Computed values

| crystal | space group | case | method | lattice constant a [Å] | lattice constant c [Å] | density [g/cm³] | mean distance to the nearest neighbour [Å] | shortest distance from Sb to its first shell of neighbours [Å] | longest distance from Sb to its first shell of neighbours [Å] |
|---|---|---|---|---|---|---|---|---|---|
| In2Al3P2Sb3 | R3m, #160 | under 1 GPa | r2SCAN | 4.256 | 52.36 | 4.475 | 2.558 | 2.625 | 2.790 |